DFT results

DFT (r2SCAN) gives YAgTe2 (space group P-421m) a unit cell volume of 239.4 Å³ and a number of atoms in the cell of 8.